First-principles data

Yb2BaO4 (Pnma); r2SCAN shifted to the HSE06 gap; refractive index at long wavelengths 1.86; electronic permittivity 3.48; refractive index at 589 nm 1.89; birefringence at long wavelengths 0.029; birefringence at 589 nm 0.030; Abbe number 56
MgCdZn6O8 (P3m1), neutral O vacancy (site 3 of 4), 32-atom cell, from the pure elements; PBEsol; formation energy 4.40 eV
a-Ge27As43Te30 (at.%); r2SCAN+rVV10 (remark: a learned potential made the glass); density 5.19 g/cm³
Rh2AgSn2 (P4/mbm); r²SCAN; volume 17.6 Å³ per atom